Calculated properties

MnSc3Se6 (space group R-3) by r2SCAN meta-GGA → conduction-band effective mass parallel to the ab plane 1.5 m0, effective mass of electrons along the crystallographic c axis 2.1 m0
C15H14BrN (space group #9) by r²SCAN+rVV10 → C 2p orbital occupancy per atom 2.8, VBM-referenced center of mass of the occupied C 2p partial DOS -4.85 eV, H 1s orbital occupancy per atom 0.7, VBM-referenced center of mass of the occupied H 1s partial DOS -5.46 eV, N 2p orbital occupancy per atom 3.5, VBM-referenced center of mass of the occupied N 2p partial DOS -3.60 eV
RbCoZrSe3 (space group P21/m) by HSE06 hybrid DFT → calculated smallest direct gap 1.13 eV
calcium titanate (space group #148), S_O defect, 1-in-24 replacement by HSE06 hybrid DFT → a 5.298 Å, unit cell dimension c 15.26 Å, ⟨d_NN⟩ at the dopant site 2.279 Å, relative variation of the volume per atom 3.131 %
Ni2CuAl3 (space group #11) by r2SCAN meta-GGA → density of states within about 0.4 eV of the Fermi energy 0.284 states/eV per atom
Y3Au2In (space group #123) by r2SCAN meta-GGA → In 5p orbital occupancy per atom 2.4, mean energy of the filled indium 5p states measured from the Fermi level -2.14 eV
Cr2CAs (space group #194) by r2SCAN meta-GGA → reflectivity for light of wavelength 450 nm 45 %, reflectivity for light of wavelength 550 nm 52 %, reflectivity for light of wavelength 633 nm 57 %, reflectivity for light of wavelength 650 nm 57 %
HfMoGa6 (space group #123) by WC → density of states within about 0.4 eV of the Fermi energy 0.421 states/eV per atom
pentahydrite (MgSO4·5H2O) by r²SCAN+rVV10 → u_rms(S) along a at 298 K 0.096 Å, rms vibrational amplitude of S in the b direction at 298 K 0.100 Å, rms vibrational amplitude of sulfur in the c direction at 298 K 0.098 Å, u_rms(O) along a at 298 K 0.131 Å, rms vibrational amplitude of O in the b direction at 298 K 0.138 Å, rms vibrational amplitude of oxygen in the c direction at 298 K 0.134 Å
gallium(II) sulfide (space group #187), P_S defect, 2i site at (2/3, 1/3, 0.15) by HSE06 hybrid DFT → (-/0) thermodynamic transition level above the valence band edge 0.54 eV, (-/0) thermodynamic transition level below the conduction band edge 1.86 eV
Zr8In (space group #139) by PET-OMat-S (machine-learned potential) (remark: without LO-TO splitting) → maximum zone-center phonon frequency (no LO-TO splitting) 180 cm⁻¹
In3Ga3AlSb7 (space group #160) by r²SCAN+D3(BJ)-ATM → V/N 31.2 Å³/atom